Simulation summary

We ran PBEsol on ZnAg2La [#15] and found that its volume of the conventional unit cell (Z = 4) is 336.1 Å³ and its volume per atom is 21.01 Å³.

We ran PBEsol on TaSi [#187] and found that its volume of the conventional unit cell (Z = 1) is 31.23 Å³.